Sr2Nb6OF16 (I4/m) / DFT-r2SCAN / total spin moment: 0.00 μB/formula unit
zircon-type cerium(IV) orthosilicate / DFT-HSE06 / net magnetic moment: 0.00 μB per formula unit
LiMnIrO4 (Imma) / DFT-r2SCAN (remark: another spin order may be lower) / total spin moment: 3.00 μB/formula unit
SrCa3O4 (C2/m) / DFT-r2SCAN / total magnetic moment: 0.00 μB/formula unit
NiFe (Pm-3m) / DFT-PBE / total moment μ_tot: 3.53 μB per formula unit
LuBiO3 (R3c) / r2SCAN+D4 / net magnetic moment: 0.00 μB per formula unit
Ba2BiInS5 (Cmc2_1) / DFT-HSE06 / magnetic moment: 0.00 μB per formula unit
Fe3BN3 (P4mm) / DFT-r2SCAN (remark: the magnetic order is undecided) / net moment per formula unit: 3.38 μB